## orthorhombic Mg-Mn-Zn compound Mg14MnZn [Amm2]
r2SCAN results
worst-axis resistivity scaling figure of merit ρ_0 × λ: 19.0 ×10⁻¹⁶ Ω m²
spin polarization P of the electric current: 25 %

## rhombohedral Co-Pd compound CoPd [R-3m]
r2SCAN results
worst-axis resistivity scaling figure of merit ρ_0 × λ: 7.22 ×10⁻¹⁶ Ω m²
spin polarization P of the electric current: 23 %

## tetragonal Mg-Ir-Pd compound Mg5IrPd4 [P4/mmm]
r2SCAN results
worst-axis resistivity scaling figure of merit ρ_0 × λ: 19.5 ×10⁻¹⁶ Ω m²

## tetragonal La-Ni-Pt-Sn compound La2NiPt4Sn3 [P-4m2]
r2SCAN results
worst-axis resistivity scaling figure of merit ρ_0 × λ: 41.6 ×10⁻¹⁶ Ω m²
spin polarization P of the electric current: 6 %

## orthorhombic ordered LaGe0.5Si0.5 [Amm2]
r2SCAN results
worst-axis resistivity scaling figure of merit ρ_0 × λ: 57.8 ×10⁻¹⁶ Ω m²

## hexagonal calcium lanthanum platinum boride (CaLaPt8B2) [P6/mmm]
r2SCAN results
worst-axis resistivity scaling figure of merit ρ_0 × λ: 30.2 ×10⁻¹⁶ Ω m²

## trigonal Ba-Sr-Ag-Zn compound BaSrAg2Zn2 [P-3m1]
r2SCAN results
worst-axis resistivity scaling figure of merit ρ_0 × λ: 32.0 ×10⁻¹⁶ Ω m²

## tetragonal Y-Au-Zn compound Y5AuZn4 [P4/mmm]
r2SCAN results
worst-axis resistivity scaling figure of merit ρ_0 × λ: 20.2 ×10⁻¹⁶ Ω m²

## orthorhombic Sc-Mg-Ag compound ScMg3Ag [Pnma]
r2SCAN results
worst-axis resistivity scaling figure of merit ρ_0 × λ: 22.1 ×10⁻¹⁶ Ω m²
spin polarization P of the electric current: -10 %

## trigonal barium iron tin oxide (Ba3FeSn2O9) [P-3m1]
r²SCAN+U results
worst-axis resistivity scaling figure of merit ρ_0 × λ: 196 ×10⁻¹⁶ Ω m²
spin polarization P of the electric current: 100 %

## orthorhombic thorium ruthenium boride (Th2RuB10) [Pbam]
r2SCAN results
worst-axis resistivity scaling figure of merit ρ_0 × λ: 30.5 ×10⁻¹⁶ Ω m²

## orthorhombic Ca-Pd-Sn compound Ca5Pd6Sn [Immm]
r2SCAN results
worst-axis resistivity scaling figure of merit ρ_0 × λ: 27.4 ×10⁻¹⁶ Ω m²